formula & space group & case & theory & remark & result \\
\hline
Fr2RbGaF6 & Fm-3m & - & DFT-r2SCAN & - & density of states effective mass for electrons 0.40 m₀; electron effective density of states (Nc) at 300 K 6.3e+18 cm⁻³; splitting between the lowest and second-lowest conduction bands 1.97 eV; hole mass 45 m₀; energy offset between the first and second valence bands 0.00 eV \\
WRu2Ni & P4/mmm & - & DFT (LDA) & - & computed band gap 0.00 eV \\
Sr4Ce3PuN8 & R-3m & - & DFT-r2SCAN & - & depth of the opposite-spin VBM below the overall VBM 0.64 eV; spin splitting between the conduction band edges 0.13 eV \\
MnCu6Au2 & C2/m & - & DFT-r2SCAN & - & shortest Cu–Cu bond length 2.52 Å; first-neighbor distance r(Cu–Au) 2.64 Å; first-neighbor distance r(Mn–Au) 2.65 Å \\
Gd2CuO4 & Cmce & (311) surface, ending in half a plane of O over 2 O and Gd2O & DFT-r2SCAN & - & local magnetic moment of the topmost Gd atoms 6.83 μB; local magnetic moment of the topmost Cu atoms 0.45 μB \\
YRuZn4 & F-43m & - & DFT-r2SCAN & - & V/N 15.4 Å3/atom \\
LaZr2Zn9 & R-3m & - & DFT-r2SCAN & - & shortest Zn–Zn bond length 2.58 Å; first-neighbor distance r(Zr–Zn) 2.98 Å; first-neighbor distance r(La–Zn) 3.06 Å \\
SrAg2SnSe2S2 & C2 & - & r2SCAN with spin–orbit coupling & The undoped crystal's own electrons and holes change the coefficient by 10 μV/K or more up to 10¹⁸ per cm³ at 600 K and up to 10¹⁹ at 900 K, and the second set's often at heavier doping and lower temperature too. Those values hang on the gap, and on giving electrons and holes the same relaxation time. r2SCAN usually makes a gap too narrow. HSE06 gives these bands a gap of 0.83 eV & Seebeck coefficient α (undoped, direction of maximum σ, T = 300 K) -171 μV K⁻¹; Seebeck coefficient α (undoped, direction of maximum σ, T = 600 K) -99 μV K⁻¹; Seebeck coefficient α (undoped, direction of maximum σ, T = 900 K) -58 μV K⁻¹; undoped Seebeck coefficient along the second-best conducting direction at 300 K 67 μV K⁻¹; undoped Seebeck coefficient along the second-best conducting direction at 600 K 67 μV K⁻¹; undoped Seebeck coefficient along the second-best conducting direction at 900 K 87 μV K⁻¹ \\
manganese tungstate (MnWO4) & P2_1/c & - & r2SCAN+U & - & abs(m_spin) on Mn (SOC) 4.15 μB \\
NbIr & - & (101) surface slab, about 9 Å thick, with Mn for the outermost Nb & DFT-HSE06 & - & density of states N(E) averaged over approximately EF ± 0.2 eV 0.639 states/eV per atom; spin polarization near EF -11.09 %; maximum local spin moment 4.335 μB \\
Sr4PdO6 & R-3c & Sr 3d core level, reference: strontium, in space group 225 & DFT-r2SCAN & - & binding energy relative to the valence band maximum 131.32 eV; ΔBE -2.88 eV; initial-state contribution to the core-level shift -4.38 eV; screening contribution to the core-level shift 1.50 eV \\
BaLaBiCuO5 & P4mm & - & DFT-HSE06 & - & magnitude of the largest Cu magnetic moment within atomic spheres 0.69 μB \\
Rh2TeO6 & P42/mnm & holes & HSE06 with spin–orbit coupling & - & maximum S²σ/τ at 300 K 16 ×10¹⁰ W/(m K² s); maximum S²σ/τ at 600 K 22 ×10¹⁰ W/(m K² s); maximum S²σ/τ at 900 K 25 ×10¹⁰ W/(m K² s) \\
Ni2Cu2Al & I4/mmm & - & DFT-HSE06 & doubtful: it relaxed to a cell whose proportions differ from the given one's by over 8% & density of states N(E) averaged over approximately EF ± 0.2 eV 0.215 states/eV per atom \\
ZrNbMoS5 & Cmc2_1 & - & r2SCAN+rVV10 & - & formation energy -1.34 eV per atom \\
CoMn2O4 & I41/amd & - & r2SCAN+U & - & conduction-band effective mass parallel to the ab plane 0.90 m₀; electron m* (∥ c) 3.0 m₀ \\